Simulation summary

1. WTaSi₂ (P6̄m2): DFT (LDA) volume of the unit cell 59.54 Å³, number of formula units Z 1
2. palladium(II) selenide (R3̄m): rVV10 unit cell volume (hexagonal axes) 246.0 Å³, number of atoms in the cell 12
3. CuAu-type copper indium telluride: DFT-r2SCAN cell volume 121.4 Å³, number of formula units Z 1, volume per atom 30.35 Å³
4. AcSi₂P₂N₇ (Pmn2₁): DFT-r2SCAN unit cell volume 281.0 Å³, number of atoms in the cell 24